First-principles data

Eu3MgTa2O9 (space group P-3m1) by r2SCAN → Eu-site μ_spin magnitude (incl. SOC) 6.79 μB, net spin magnetic moment including spin–orbit interaction 20.93 μB per formula unit
a-Si85N15 (mass density 2.255 g cm⁻³) by r2SCAN+rVV10 (remark: a learned potential made the glass) → Cahill-Pohl minimum thermal conductivity at 300 K 1.1 W/m·K, high-temperature limit of the Cahill-Pohl minimum thermal conductivity 1.3 W/m·K, longitudinal wave velocity 7.70 km s⁻¹, transverse acoustic velocity 4.66 km s⁻¹
MgHgCd2S4 (space group I-42m, no. 121) by r2SCAN with spin–orbit coupling → undoped Seebeck coefficient at 900 K -597 uV/K
A15 Ta3Au (space group Pm-3n) by r2SCAN → TMF 18 K, Weiss temperature θW 18 K, bandwidth of the spin-wave dispersion 86 meV
m = 4 monophosphate tungsten bronze W2O4(PO4) by r2SCAN+U (remark: has imaginary modes) → largest imaginary phonon frequency -345 cm⁻¹
CdZnTe2 (space group R3m), electrons by r2SCAN with spin–orbit coupling → Seebeck coefficient at 300 K and a carrier concentration of 1e+18 cm⁻³ -211 uV/K, Seebeck coefficient at 300 K and a carrier concentration of 1e+19 cm⁻³ -71 uV/K, Seebeck coefficient at 300 K and a carrier concentration of 1e+20 cm⁻³ -23 uV/K
TaNi9Al2 (space group P4/mmm, no. 123) by r2SCAN → colour parameter L* 83, a* coordinate in CIELAB color space 2, yellowness (b*) 4, chroma C* 4
KHg2AlS4 (space group I222, no. 23), (100) face, 12.8 Å film by vdW-DF2 → surface ionisation energy 6.3 eV
KMo6S8 (space group R-3, no. 148) by r2SCAN → size of the Mo NMR quadrupolar coupling CQ 1.17 MHz, highest zero-field quadrupole resonance frequency of the Mo nuclei 0.335 MHz
Li2TlF5 (space group Cmcm, no. 63) by r2SCAN → calculated smallest direct gap 3.61 eV, calculated band gap in the presence of spin-orbit coupling 3.56 eV
BaInGa2Sn (space group Imm2) by r2SCAN → stiffness matrix element C44 26.6 GPa, stiffness matrix element C55 33.5 GPa, stiffness matrix element C66 23.4 GPa
FeIr2Zn (space group R-3m, no. 166), spins parallel by HSE12s → magnetization M 1.0 Bohr magnetons per atom